DFT results

According to r2SCAN+rVV10, WScCuCl7 (P-1) has a unit cell volume (Z = 2) of 447.6 Å³.
At the rSCAN level, AlScBi2O6 (R3) shows a unit cell volume (hexagonal axes, Z = 3) of 369.3 Å³.
According to DFT-r2SCAN, BiTaO4 (I41/amd) has a unit cell volume (24 atoms) of 378.7 Å³ and a volume per atom of 15.78 Å³.
According to PBE+D2, InYN2 (P4/mmm) has a unit cell volume (Z = 1) of 55.31 Å³ and a volume per atom of 13.83 Å³.
According to DFT-r2SCAN, Os3Tl2LiO12 (R-3m) has a unit cell volume (hexagonal axes) of 784.1 Å³, a number of formula units Z of 3 and a volume per atom of 14.52 Å³.
At the SCAN+rVV10 level, NaYGe2S4 (P2/m) shows a unit cell volume of 167.1 Å³, a number of formula units Z of 1 and a volume per atom of 20.89 Å³.
At the r2SCAN+U level, KAg23YNi7F48 (P-1) shows a unit cell volume of 1102 Å³ and a number of formula units Z of 1.
At the DFT-r2SCAN level, ZnPdY (P-62m) shows a unit cell volume of 175.5 Å³ and a number of atoms in the cell of 9.
At the r2SCAN+rVV10 level, GaYI (P-3m1) shows a unit cell volume of 171.6 Å³, a number of formula units Z of 2 and a volume per atom of 28.60 Å³.
According to DFT-r2SCAN, DyLi2SbS4 (P2/m) has a unit cell volume of 163.4 Å³, a number of formula units Z of 1 and a volume per atom of 20.43 Å³.
At the DFT-r2SCAN level, Pd2Ni2TiZrHfAs4 (Pm) shows a unit cell volume (Z = 1) of 182.2 Å³.
At the DFT-r2SCAN level, IrRh6Ni (C2/m) shows a unit cell volume (16 atoms) of 215.4 Å³.
At the MACE-MPA-0 (machine-learned potential) level, Hg2SnMg2Se5 (R3m) shows a unit cell volume (hexagonal axes) of 713.5 Å³ and a number of atoms in the cell of 30.
According to rVV10, GaHgSSe (R3m) has a unit cell volume (hexagonal axes) of 601.8 Å³ and a number of atoms in the cell of 24.
According to r2SCAN+SOC, Mo3W4 (R-3m) has a unit cell volume (hexagonal axes) of 331.8 Å³ and a number of atoms in the cell of 21.
At the DFT-PBEsol level, GaAu3Zn3Sb (R3m) shows a unit cell volume (hexagonal axes, 24 atoms) of 428.0 Å³.